Computed values

Q: What does HSE06+D3 give for AuIn11Si12Se36 (space group P1)?
A: The unit cell volume (60 atoms) is 1413 Å³.

Task: estimate the optB88-vdW result for AlB7N6As2 (space group Pm).
Answer: unit cell volume (16 atoms) 202.5 Å³ and volume per atom 12.66 Å³

Task: estimate the r2SCAN result for YFeNiPt3 (space group P-6m2).
Answer: volume of the unit cell 100.3 Å³, number of atoms in the cell 6 and volume per atom 16.72 Å³

Q: What does r2SCAN give for LaTaN2O (space group Fmmm)?
A: The unit-cell volume is 526.0 Å³ and the number of formula units Z is 8.